formula & space group & system & theory & remark & result \\
\hline
aluminum monotelluride (AlTe) & Fmm2 & - & r2SCAN+rVV10 & - & effective mass of electrons along the crystallographic a axis 0.20 mₑ; effective electron mass in the b direction 0.45 mₑ; electron effective mass along c 1.5 mₑ \\
lanthanum copper tin germanide (La3Cu4Sn2Ge2) & Immm & - & r²SCAN & - & average Bader volume of La 22.2 Å^3; average Bader volume of Cu 16.5 Å^3; average Bader volume of Sn 26.0 Å^3; average Bader volume of Ge 24.1 Å^3 \\
gallium aluminum nitride (GaAl2N3) & P3m1 & - & PBEsol & - & volume 10.8 Å^3/atom \\
Li2TeCl6 & P-31m & - & r2SCAN+rVV10 & - & shear modulus G 18 GPa; Young's modulus 45 GPa \\
europium platinum germanide (EuPtGe3) & I4mm & - & r²SCAN & - & average Bader volume of Eu 19.7 Å^3; average Bader volume of Pt 24.2 Å^3; average Bader volume of Ge 18.9 Å^3 \\
intermetallic SrCaZn4 & Imm2 & - & r²SCAN & - & strontium electric field gradient (V_zz) 3.07 ×10²¹ V/m²; asymmetry parameter of the electric field gradient at Sr 0.07; absolute value of the nuclear quadrupole coupling constant of strontium 22.6 MHz; highest nuclear quadrupole resonance frequency of strontium 3.77 MHz; calcium electric field gradient (V_zz) 0.85 ×10²¹ V/m²; asymmetry parameter of the electric field gradient at Ca 0.21 \\
Sc4P3S & Cmmm & - & phonons alone in r2SCAN, at 300 K & - & electronic mean free path ℓ at T = 300 K 16.2 nm; phonon-limited electrical resistivity at 300 K (r2SCAN, including any spin-orbit correction) 13.71 micro-ohm cm \\
γ-Bi2MoO6 & - & - & r²SCAN & - & total magnetic moment per atom 0.00 μB per atom \\
cobalt phosphosulfide (CoPS) & Pca2_1 & - & r²SCAN & - & low-frequency dielectric constant 20.3 \\
lithium strontium niobium oxide (Li2SrNb2O7) & Cmcm & - & r²SCAN & - & lithium electric field gradient (V_zz) 0.123 ×10²¹ V/m²; asymmetry parameter of the electric field gradient at Li 0.79; absolute value of the nuclear quadrupole coupling constant of lithium 0.119 MHz; highest nuclear quadrupole resonance frequency of lithium 0.065 MHz; strontium electric field gradient (V_zz) -2.92 ×10²¹ V/m²; asymmetry parameter of the electric field gradient at Sr 0.58 \\
zirconium indium telluride (Zr3In5Te2) & I4/mmm & - & r²SCAN & - & crystal density 7.74 g cm⁻³; E_compound − E_competing phases 42 meV/atom; E_coh per atom 3.90 eV/atom; N(E_F) 0.52 per eV per atom \\
U2Ru3P & R-3m & - & r²SCAN & - & volume 16.3 Å^3/atom \\
lithium aluminum chromium telluride (LiAlCr4Te8) & F-43m & - & r2SCAN+rVV10 & - & band gap pressure coefficient -37.0 meV/GPa; computed band gap volume deformation potential 1.89 eV; computed V(∂E_g^dir/∂V) 2.27 eV; d ln μ/d ln V of the magnetic moment μ 0.60; bulk modulus under hydrostatic loading 51.1 GPa \\
Cu2ZnSiTeS3 & Cm & substitutional Pm on the Cu site & r2SCAN with HSE06 band edges & further charges may be stable & zero-phonon line for hole capture in charge state +1 1.06 eV; lattice reorganization energy λ (h⁺ capture, initial q = +1) 0.24 eV; mean phonon energy of the q → q + 1 hole-capture transition with q = +1 31 meV; lower-bound Huang-Rhys factor for capture of a hole by the defect with charge +1 7.9; ΔE_b (classical, nonradiative hole capture, q = +1) 0.68 eV; luminescence peak if a centre of charge +1 captures a hole radiatively 0.81 eV \\
intermetallic Sc6Ru5Sn & Immm & - & r²SCAN & metallic, and in good metals electrons carry most of the heat & B/G ratio 2.18; longitudinal wave speed c_L 5.57 km s⁻¹; transverse elastic wave velocity v_t 2.97 km s⁻¹; average sound velocity 3.32 km s⁻¹; Debye temperature θ_D 383 K; minimum lattice thermal conductivity κ_min 0.96 W/(m·K) \\
yttrium palladium telluride (Y2PdTe) & R-3m & - & r2SCAN+rVV10 & - & number of 4d electrons per yttrium atom in filled states 1.9; occupied Y 4d band centre relative to E_F -2.58 eV; number of 4d electrons per palladium atom in filled states 9.3; occupied Pd 4d band centre relative to E_F -3.69 eV; number of 5s electrons per tellurium atom in filled states 1.7; occupied Te 5s band centre relative to E_F -12.05 eV \\